Crystal & System & Theory & Remark & Formation energy (charge +1) [eV] & Formation energy (charge 0) [eV] & Formation energy (charge -1) [eV] \\
\hline
amorphous Al2O3 & As on O's site, mean over sites, Fermi level at the valence band's top, against black As and O2 molecules & r2SCAN & the same calculation in HSE06 failed its lab check; a learned potential made the glass & 5.06 & 7.17 & 9.62 \\